{"compound": "wurtzite InSb", "space_group": "P6₃mc, #186", "lab value": "InSb (F-43m): thermal conductivity 18 W/(m K) (1e+17 carriers per cm³, 273 K, n-type), thermal conductivity 0.18 W/(cm K), or 18 W/(m K) (300 K); InSb (cubic, F-43m): thermal conductivity 0.17 W/(cm K) (300 K)", "method": "GGA-PBEsol", "lowest optical phonon at the zone centre (negative if imaginary) [cm⁻¹]": 28.09, "mean lattice thermal conductivity at 300 K [W/(m K)]": 10.48, "lattice thermal conductivity across the c axis at 300 K [W/(m K)]": 10.17, "lattice thermal conductivity along the c axis at 300 K [W/(m K)]": 11.09, "mean lattice thermal conductivity at 300 K with a single isotope of each element [W/(m K)]": 10.53}
{"compound": "RaAuSF", "space_group": "P4/nmm, #129", "method": "PET-MAD-S 1.6 (machine-learned potential)", "lowest optical phonon at the zone centre (negative if imaginary) [cm⁻¹]": -90.64}
{"compound": "LaPdGe₂Si", "space_group": "I4mm, #107", "system": "-1% biaxial strain in the (100) plane", "method": "GGA-PBEsol", "lowest optical phonon at the zone centre (negative if imaginary) [cm⁻¹]": 96.94}
{"compound": "InGeS₃", "space_group": "C2/m, #12", "method": "rVV10", "lowest optical phonon at the zone centre (negative if imaginary) [cm⁻¹]": 29.96}
{"compound": "TiTa5C3", "space_group": "R3", "method": "GGA-PBEsol", "lowest optical phonon at the zone centre (negative if imaginary) [cm⁻¹]": 126.5, "resistivity from phonons at 300 K (in the basal plane) [μΩ cm]": 36.93, "resistivity from phonons at 300 K (along c) [μΩ cm]": 38.30, "electron-phonon coupling constant λ": 0.427, "electrons' mean free path at 300 K [nm]": 6.023}
{"compound": "CdRhNiPb", "space_group": "F4̄3m, #216", "method": "DFT-LDA", "lowest optical phonon at the zone centre (negative if imaginary) [cm⁻¹]": 92.85}
{"compound": "CaMgAu₂", "space_group": "P4/mmm, #123", "system": "+3.6% shear strain between [100] and [001]", "method": "PET-MAD-S 1.6 (machine-learned potential)", "lowest optical phonon at the zone centre (negative if imaginary) [cm⁻¹]": 55.21}
{"compound": "LiVCoAl", "space_group": "F4̄3m, #216", "system": "-2.4% biaxial strain in the (001) plane", "method": "r²SCAN", "lowest optical phonon at the zone centre (negative if imaginary) [cm⁻¹]": 239.9}
{"compound": "InAl₃Sb₄", "space_group": "R3m, #160", "method": "r²SCAN", "lowest optical phonon at the zone centre (negative if imaginary) [cm⁻¹]": 35.25}
{"compound": "Zr₃P₄", "space_group": "I4̄3d, #220", "method": "PET-OMat-S (machine-learned potential)", "lowest optical phonon at the zone centre (negative if imaginary) [cm⁻¹]": 87.86}
{"compound": "Cd2HgS2Te", "space_group": "Imm2", "system": "+1.5% biaxial strain in the (010) plane", "method": "Stillinger-Weber (force field)", "lowest optical phonon at the zone centre (negative if imaginary) [cm⁻¹]": 67.72}
{"compound": "K2RbOBr", "space_group": "P4/mmm", "method": "GAM", "lowest optical phonon at the zone centre (negative if imaginary) [cm⁻¹]": 16.16}
{"compound": "Hg₄SSe₃", "space_group": "Cm, #8", "system": "on the lattice of Cd4SSe3", "method": "GGA-PBEsol", "lowest optical phonon at the zone centre (negative if imaginary) [cm⁻¹]": 14.88}
{"compound": "TiNiAl₄", "space_group": "Amm2, #38", "method": "SevenNet-l3i5 (machine-learned potential)", "lowest optical phonon at the zone centre (negative if imaginary) [cm⁻¹]": 83.34}
{"compound": "ScAg₂Zn", "space_group": "Fm3̄m, #225", "method": "GGA-PBEsol", "lowest optical phonon at the zone centre (negative if imaginary) [cm⁻¹]": 97.78}
{"compound": "tetradymite (Bi₂Te₂S)", "space_group": "R3̄m, #166", "system": "+3.6% shear strain between [11-20] and [0001]", "method": "rVV10", "lowest optical phonon at the zone centre (negative if imaginary) [cm⁻¹]": 33.42}
{"compound": "TaTi₂C", "space_group": "P6₃/mmc, #194", "method": "MACE-MPA-0 (machine-learned potential)", "lowest optical phonon at the zone centre (negative if imaginary) [cm⁻¹]": 23.62}
{"compound": "Bi3InO", "space_group": "Pm-3m", "method": "MACE-MPA-0 (machine-learned potential)", "lowest optical phonon at the zone centre (negative if imaginary) [cm⁻¹]": -32.64}
{"compound": "Ni₂AgCuIn₂", "space_group": "P3m1, #156", "system": "-3% biaxial strain in the (11-20) plane", "method": "GGA-PBEsol", "lowest optical phonon at the zone centre (negative if imaginary) [cm⁻¹]": 64.23}
{"compound": "CaSn₂", "space_group": "P3̄m1, #164", "method": "r²SCAN", "lowest optical phonon at the zone centre (negative if imaginary) [cm⁻¹]": 130.7}
{"compound": "MgB₂O₄", "space_group": "Cccm, #66", "method": "B3LYP", "lowest optical phonon at the zone centre (negative if imaginary) [cm⁻¹]": -52.73}
{"compound": "tetragonal SrHfO₃", "space_group": "I4/mcm, #140", "system": "+1.5% biaxial strain in the (110) plane, other dimensions held", "method": "r²SCAN", "lowest optical phonon at the zone centre (negative if imaginary) [cm⁻¹]": -68.14, "mean electronic relative permittivity": 4.078, "long-wavelength refractive index (mean over directions)": 2.019}
{"compound": "ZnTiN₂", "space_group": "I4̄2d, #122", "method": "r²SCAN", "lowest optical phonon at the zone centre (negative if imaginary) [cm⁻¹]": 158.1, "mean electronic relative permittivity": 7.404, "long-wavelength refractive index (mean over directions)": 2.721, "birefringence (extraordinary less ordinary index)": 0.094}
{"compound": "Zr3Pt2PdZn3", "space_group": "P-62m", "method": "PET-OMAD-S (machine-learned potential)", "lowest optical phonon at the zone centre (negative if imaginary) [cm⁻¹]": 97.30}